Computed values

Calculations on CaSc4B4ON2 (space group P-3m1) with PBEsol yield a cell volume per atom of 10.9 Å³/atom.
With r2SCAN, we obtain for the V_N⁰ defect in Zr₂ScN₃ (space group No. 71) a vacancy-induced change in total magnetic moment of 0.00 μ_B.